{"formula": "monoclinic NaCuMnGeO₄", "sg": "P2/c", "xc": "r²SCAN+U", "net magnetic moment [μB per formula unit]": 0.00}
{"formula": "monoclinic NiSi₂Se₅F", "sg": "C2/m", "xc": "r²SCAN+rVV10", "net magnetic moment [μB per formula unit]": 0.00}
{"formula": "NaMg2TcN4", "sg": "Pmn21", "xc": "DFT (r2SCAN)", "net magnetic moment [μB per formula unit]": 0.00}
{"formula": "monoclinic Lu₃AlO₆", "sg": "P2₁/c", "xc": "DFT-PBE", "net magnetic moment [μB per formula unit]": 0.00}
{"formula": "trigonal NaCoGaF₆", "sg": "P3̄1c", "xc": "r²SCAN+U", "net magnetic moment [μB per formula unit]": 3.00}
{"formula": "hexagonal EuIn₂P₂", "sg": "P6₃/mmc", "xc": "r²SCAN+rVV10", "remark": "the magnetic order is undecided", "net magnetic moment [μB per formula unit]": 7.0}
{"formula": "LuHfC2", "sg": "R-3m", "xc": "DFT (r2SCAN)", "net magnetic moment [μB per formula unit]": 0.00}
{"formula": "Sr2Co(SO3)3", "sg": "P-1", "xc": "r²SCAN+U", "net magnetic moment [μB per formula unit]": 0.00}
{"formula": "tetragonal FeCu₂Ga", "sg": "P4/mmm", "xc": "DFT (r2SCAN)", "remark": "other calculations of this phase find no net moment", "net magnetic moment [μB per formula unit]": 2.39}
{"formula": "cubic CeAu₂Mg", "sg": "Fm3̄m", "xc": "PBEsol+SOC", "net magnetic moment [μB per formula unit]": 0.50}
{"formula": "cubic Rb₂KBiBr₆", "sg": "Fm3̄m", "xc": "r²SCAN+rVV10", "net magnetic moment [μB per formula unit]": 0.00}
{"formula": "rhombohedral BaPb₂P₂", "sg": "R3m", "xc": "DFT (r2SCAN)", "net magnetic moment [μB per formula unit]": 0.00}
{"formula": "tetragonal CoPt₂NiAl₄", "sg": "I4mm", "xc": "r²SCAN+rVV10", "remark": "another spin order may be lower", "net magnetic moment [μB per formula unit]": 0.95}
{"formula": "tetragonal Pd₅Au₂Bi", "sg": "I4/mmm", "xc": "r²SCAN+rVV10", "net magnetic moment [μB per formula unit]": 0.00}
{"formula": "CaAg2S2", "sg": "I41/amd", "xc": "DFT (r2SCAN)", "net magnetic moment [μB per formula unit]": 0.00}
{"formula": "Mn3Cu3Sn2", "sg": "Amm2", "xc": "DFT (r2SCAN)", "remark": "another spin order may be lower", "net magnetic moment [μB per formula unit]": 10.65}
{"formula": "Ba3Sb2S7", "sg": "P1", "xc": "r²SCAN+rVV10", "net magnetic moment [μB per formula unit]": 0.00}
{"formula": "Sm4Sc22Au7", "sg": "R-3", "xc": "DFT (r2SCAN)", "remark": "4f moments left out; the magnetic order is undecided", "net magnetic moment [μB per formula unit]": 1.49}
{"formula": "orthorhombic Fe₃Co₃Mn₂", "sg": "Fmmm", "xc": "DFT-PBEsol", "remark": "doubtful; another spin order may be lower", "net magnetic moment [μB per formula unit]": 1.15}
{"formula": "orthorhombic V₃SiN", "sg": "Cmcm", "xc": "DFT (r2SCAN)", "net magnetic moment [μB per formula unit]": 0.00}
{"formula": "Co2PdGeSi2", "sg": "P4/mmm", "xc": "PBEsol+SOC", "remark": "another spin order may be lower", "net magnetic moment [μB per formula unit]": 0.96}
{"formula": "rhombohedral HNiOCl", "sg": "R3m", "xc": "PBEsol+U", "remark": "other calculations of this phase find no net moment", "net magnetic moment [μB per formula unit]": 2.0}
{"formula": "trigonal Hf₂SnVSe₈", "sg": "P3m1", "xc": "DFT (r2SCAN)", "remark": "another spin order may be lower", "net magnetic moment [μB per formula unit]": 1.01}
{"formula": "W2ReBe4B4", "sg": "I4/mmm", "xc": "DFT (r2SCAN)", "net magnetic moment [μB per formula unit]": 0.00}
{"formula": "cubic Sc₂Ni₆B", "sg": "Fm3̄m", "xc": "DFT (r2SCAN)", "net magnetic moment [μB per formula unit]": 0.84}
{"formula": "orthorhombic HfNbTi₂O₈", "sg": "Cmmm", "xc": "WC", "remark": "another spin order may be lower", "net magnetic moment [μB per formula unit]": 0.80}
{"formula": "cubic CuFe₂Si", "sg": "Fm3̄m", "xc": "DFT-PBEsol", "remark": "another spin order may be lower", "net magnetic moment [μB per formula unit]": 2.4}
{"formula": "orthorhombic Ti₃PdPt₂ZnIn₂", "sg": "Amm2", "xc": "DFT (r2SCAN)", "net magnetic moment [μB per formula unit]": 0.00}
{"formula": "W7Co6", "sg": "R-3m", "xc": "DFT (r2SCAN)", "net magnetic moment [μB per formula unit]": 0.00}
{"formula": "CaNi2Cu3", "sg": "P6/mmm", "xc": "DFT (r2SCAN)", "net magnetic moment [μB per formula unit]": 0.00}
{"formula": "Ru2CoNi", "sg": "P3m1", "xc": "BLYP", "remark": "another spin order may be lower", "net magnetic moment [μB per formula unit]": 1.78}
{"formula": "trigonal Na₂LiFeH₆", "sg": "P3̄m1", "xc": "WC", "remark": "another spin order may be lower", "net magnetic moment [μB per formula unit]": 1.0}